DFT results

PET-OMAD-S (machine-learned potential) run on lead cadmium telluride (Pb3CdTe4) (space group C2/m) finished: volume of the conventional unit cell = 506.5 Å³, number of formula units Z = 2